Calculated properties

| compound | theory | remark | ε_∞ | static permittivity ε_s |
|---|---|---|---|---|
| Al/Mg-doped In2O3 glass (13 cation % Al and 9 cation % Mg) | r2SCAN+rVV10 | a learned potential made the glass | 4.13 | 14.6 |
| Si26.1Al7.6Zr4.2O42.9N19.3 glass | r2SCAN+rVV10 | a learned potential made the glass | 3.18 | 7.70 |
| Al-Si-Zr-O glass (cation ratio Al:Si:Zr = 51:25:24) | r2SCAN+rVV10 | a learned potential made the glass | 3.10 | 9.60 |
| silicon-selenium glass (24 at.% Si and 76 at.% Se) | r2SCAN+rVV10 | a learned potential made the glass | 5.05 | 6.36 |
| Al27.8Si15O28.6N28.6 glass | r2SCAN+rVV10 | a learned potential made the glass | 3.42 | 8.86 |
| Si23B18.8O26.2N32 glass | r2SCAN+rVV10 | a learned potential made the glass | 2.97 | 5.31 |
| Si29.6Y5.1Al1.8O51.4N12.1 glass | r2SCAN+rVV10 | a learned potential made the glass | 2.79 | 6.73 |
| an amorphous solid of 12.2% Sc2O3, 22.0% Al2O3, 65.8% SiO2 by moles | r2SCAN+rVV10 | a learned potential made the glass | 2.65 | 7.02 |
| Al-Sn-In-Ga-O glass (cation ratio Al:Sn:In:Ga = 40:30:20:10) | r2SCAN+rVV10 | a learned potential made the glass | 3.66 | 12.4 |
| Al-doped Ta2O5 glass (5 cation % Al) | r2SCAN+rVV10 | a learned potential made the glass | 4.23 | 19.7 |
| amorphous Ge46In6Se48 | r2SCAN+rVV10 | a learned potential made the glass | 12.7 | 23.1 |
| amorphous Sb43Se57 | r2SCAN+rVV10 | a learned potential made the glass | 12.4 | 35.1 |
| Si24.7Ca10.9B6.3O35.5N22.7 glass | r2SCAN+rVV10 | a learned potential made the glass | 3.02 | 8.19 |
| germanium-selenium glass (27 at.% Ge and 73 at.% Se) | r2SCAN+rVV10 | a learned potential made the glass | 5.88 | 7.63 |
| Ta-Pb-Al-O glass (cation ratio Ta:Pb:Al = 58:31:11) | r2SCAN+rVV10 | a learned potential made the glass | 4.17 | 19.9 |
| amorphous Si60Y40 oxide | r2SCAN+rVV10 | a learned potential made the glass | 2.89 | 9.07 |
| amorphous Sn76Mg18Ga6 oxide | r2SCAN+rVV10 | a learned potential made the glass | 4.05 | 13.7 |
| silver-silicon-antimony-selenium glass (24 at.% Ag, 10 at.% Si, 13 at.% Sb and 53 at.% Se) | r2SCAN+rVV10 | a learned potential made the glass | 9.72 | 20.5 |
| Si38.3O32.1N29.6 glass | r2SCAN+rVV10 | a learned potential made the glass | 3.14 | 6.44 |
| germanium-arsenic-tellurium-selenium glass (28 at.% Ge, 29 at.% As, 23 at.% Te and 20 at.% Se) | r2SCAN+rVV10 | a learned potential made the glass | 12.3 | 18.1 |
| Si28Zr6.6B1.8O47.1N16.5 glass | r2SCAN+rVV10 | a learned potential made the glass | 3.04 | 7.14 |
| amorphous As35Ge13Se52 | r2SCAN+rVV10 | a learned potential made the glass | 7.59 | 10.7 |
| Si-Ca-B-O glass (cation ratio Si:Ca:B = 62:23:15) | r2SCAN+rVV10 | a learned potential made the glass | 2.39 | 6.36 |
| amorphous Al73Si16Zr11 oxide | r2SCAN+rVV10 | a learned potential made the glass | 2.89 | 8.65 |